Computed values

Calculations on Pd3Cu2Au4 (space group C2/m) with r2SCAN (remark: metallic, and in good metals electrons carry most of the heat) yield a bulk over shear modulus of 3.88, a longitudinal sound speed of 3.87 km/s, a transverse sound speed of 1.69 km/s, a mean sound speed of 1.91 km/s, a Debye temperature of 229 K and a minimum lattice thermal conductivity of 0.65 W/(m K).